- Ag₃PbCl₈ (Cm): r2SCAN+rVV10 4d-projected local density of states at the Fermi level per eV per silver atom 0.49, 6s-projected local density of states at the Fermi level per eV per lead atom 0.043, 6p-projected local density of states at the Fermi level per eV per lead atom 0.029, 3p-projected local density of states at the Fermi level per eV per chlorine atom 0.36
- LaSnBi (Cmcm): r2SCAN+rVV10 DOS at EF with SOC 0.35 per eV per atom
- SrTi₀.₅Ge₀.₅O₃/K₀.₅Na₀.₅NbO₃ heterojunction, (001) orientation, at the in-plane lattice constant of SrTiO₃: a dielectric-dependent hybrid+SOC valence-band offset (SrTi₀.₅Ge₀.₅O₃ minus K₀.₅Na₀.₅NbO₃) 0.139 eV, calculated bandgap of SrTi₀.₅Ge₀.₅O₃ 4.63 eV, calculated bandgap of K₀.₅Na₀.₅NbO₃ 3.11 eV
- SrGeNb₂O₈ (C2/m): r2SCAN meta-GGA average volume per atom 15.0 A^3/atom
- amorphous Zr0.8La0.2O1.38N0.35 on GaN: r2SCAN with hybrid band edges (remark: a learned potential made the glass) valence band offset (barrier for holes) -0.075 eV
- CsSbTeO₆ (Imma): r2SCAN+SOC spin-orbit-induced spin splitting in the valence band 0.00 meV, valence-band spin-splitting constant 0.00 eV Å, spin splitting of the conduction band 0.00 meV, CB spin-splitting coefficient α 0.00 eV Å
- rock-salt mercury selenide: r2SCAN meta-GGA DOS at EF with SOC 0.58 per eV per atom
- Na₂SrP₄O₁₂ (P4/nbm), hole carriers: HSE06+SOC maximum PF/τ at 300 K 4.3 ×10¹⁰ W/(m K² s), maximum PF/τ at 600 K 6.7 ×10¹⁰ W/(m K² s)
- Zn₂Ga₁₀Sn (Fmmm): r2SCAN meta-GGA imaginary part of the dielectric constant due to interband transitions at 3 eV 6.4, imaginary part of the dielectric constant due to interband transitions at 5 eV 1.5
- Nb₂BSb (P6₃/mmc): r2SCAN meta-GGA imaginary part of the dielectric constant due to interband transitions at 0.5 eV 46, imaginary part of the dielectric constant due to interband transitions at 0.75 eV 37, imaginary part of the dielectric constant due to interband transitions at 1 eV 34, imaginary part of the dielectric constant due to interband transitions at 1.25 eV 33, imaginary part of the dielectric constant due to interband transitions at 1.5 eV 31, imaginary part of the dielectric constant due to interband transitions at 2 eV 17
- bismuth arsenate (P2₁/c), vacancy on the oxygen sublattice, crystallographic site 4e, x/a = 0.36, y/b = 0.6, z/c = 0.03: DD-RSH-CAM (2+/0) thermodynamic transition level above the valence band edge 3.15 eV, (2+/0) thermodynamic transition level below the conduction band edge 2.67 eV, (0/2-) thermodynamic transition level above the valence band edge 4.35 eV, (0/2-) thermodynamic transition level below the conduction band edge 1.47 eV
- Ca₄P₆O₁₉ (P1̄), vacancy on the oxygen sublattice, 2i site at (0.18, 0.97, 0.44), under the growth conditions most favorable for the defect: r2SCAN with HSE06 band edges (remark: further charges may be stable) E_f(q = +2, EF = E_VBM) -2.93 eV, E_f(q = +1, EF = E_VBM) -0.82 eV, E_f(q = 0, EF = E_VBM) 1.84 eV
- RbCuAmS₃ (Cmcm): r2SCAN+rVV10 largest sphere-integrated spin magnetic moment 5.57 μB, min E(other magnetic orders) − min E(altermagnetic orders) -139 meV per magnetic atom
- Fr₂SnAs₂S₆ (P3̄m1), 119Sn Mössbauer resonance: r2SCAN+rVV10 chemical isomer shift of tin relative to SnO₂ or CaSnO₃ 1.26 mm/s, Sn Mössbauer ΔEQ 0.13 mm/s, electric field gradient (EFG) Vzz at tin nuclei -1.52 ×10²¹ V/m², (Vxx − Vyy)/Vzz at the Sn site 0.00
- Zr₃RhGa₅ (P6̄2m): rev-vdW-DF2 near-Fermi-level density of states (DOS, window half-width ≈ 0.2 eV) 0.391 states/eV per atom
- LaZrAsO (P4/nmm): r2SCAN meta-GGA electric field gradient (EFG) Vzz at oxygen nuclei 0.01 ×10²¹ V/m²
- Sc₃AuGa₅ (P6̄2m): r2SCAN meta-GGA average volume per atom 17.7 A^3/atom
- HfZrCo₂ (P4/mmm): r2SCAN meta-GGA Re(ε) at 633 nm 9.4, absorptive part ε2 of the complex permittivity for 633 nm light 15
- TaZr₂ (P6/mmm): SevenNet-0 (machine-learned potential) average volume per atom 21.0 A^3/atom
- ScGa₂ (Imma): r2SCAN meta-GGA relative increase in electrical resistivity with temperature at 300 K 0.37 % per K, ρ(77 K) 3.9 μΩ cm, resistivity of a 8 nm nanowire along the most favorable of the three axes at 300 K 29 μΩ cm, current-weighted carrier mean free path ℓ (300 K) 5.6 nm, Drude relaxation time at 300 K 9.8 fs, electronic thermal conductivity from the Wiedemann–Franz law at 300 K 28 W/m·K
- PdPt₃Te₄ (C2/m): DFT-LDA (remark: doubtful: it includes the strain energy of another functional's geometry) formation enthalpy -0.26 eV atom⁻¹
- FeRh₂Pt₈ (C2/m): r2SCAN meta-GGA 3d-projected local density of states at the Fermi level per eV per iron atom 0.43, 4d-projected local density of states at the Fermi level per eV per rhodium atom 1.51, 5d-projected local density of states at the Fermi level per eV per platinum atom 0.89
- TaVSi₂Sb₂ (P4mm): AM05 formation enthalpy -0.40 eV atom⁻¹
- PtSeS (P3m1), hole carriers: r2SCAN+SOC (remark: The undoped crystal's own electrons and holes change the coefficient by 10 μV/K or more up to 10¹⁸ per cm³ at 300 K, up to 10¹⁹ at 600 K and up to 10²⁰ at 900 K, and the second set's often at heavier doping and lower temperature too. Those values, of which some even have their sign reversed, hang on the gap, and on giving electrons and holes the same relaxation time. r2SCAN usually makes a gap too narrow. HSE06 gives these bands a gap of 0.58 eV) peak τ-scaled power factor σS²/τ at 300 K under the constraint abs(S) ≥ 100 μV K⁻¹ 11 ×10¹⁰ W/(m K² s)